Cu7Se4 [Cmm2] by DFT-r2SCAN => cell volume 359.5 Å³, number of atoms in the cell 22, volume per atom 16.34 Å³
monoclinic BaAs₂Sb [C2/m] by DFT-PBEsol => cell volume 468.4 Å³, number of atoms in the cell 16
tetragonal Mg₂GeSiN₄ [I4̄] by r2SCAN+D3(BJ)-ATM => cell volume 176.6 Å³, number of atoms in the cell 16, volume per atom 11.04 Å³
monoclinic Co(NO₃)₂·2H₂O [P2₁/c] by r2SCAN+U+rVV10 => cell volume 279.3 Å³, number of formula units Z 2
orthorhombic Tc₅RuSb [Cmce] by DFT-r2SCAN => cell volume 1838 Å³, number of atoms in the cell 112
monoclinic Cu₂Ga₂Se₃S [C2] by PET-OMAD-S (machine-learned potential) => cell volume (16 atoms) 329.9 Å³, volume per atom 20.62 Å³
tetragonal Y₂AlInN₄ [I4̄m2] by DFT-PBE => cell volume 208.5 Å³, number of formula units Z 2
Mn4FeCo2 [R-3m] by DFT-r2SCAN => cell volume (hexagonal axes) 269.6 Å³, number of formula units Z 3
Ag2CuAl [Pmm2] by DFT-PBEsol => cell volume 119.0 Å³, number of formula units Z 2
tetragonal Li₂SnBi [P4/mmm] by r2SCAN+rVV10 => cell volume 88.48 Å³, number of formula units Z 1
tetragonal Ti₃Co₂Ga [P4/mmm] by DFT-PBEsol => cell volume (6 atoms) 81.13 Å³, volume per atom 13.52 Å³
hcp vanadium metal by GAM => cell volume 27.85 Å³, number of atoms in the cell 2, volume per atom 13.92 Å³
cubic LaZn₃O₄ [Pm3̄n] by HSE12s => cell volume 200.5 Å³, number of atoms in the cell 16
Li6CdF12 [R-3] by DFT-r2SCAN => cell volume (hexagonal axes) 603.6 Å³, number of formula units Z 3, volume per atom 10.59 Å³
AuGaSe2 [P3m1] by DFT-PBEsol => cell volume 100.2 Å³, number of atoms in the cell 4
rhombohedral CaGeF₆ [R3̄] by DFT-PBEsol => cell volume (hexagonal axes) 364.9 Å³, number of atoms in the cell 24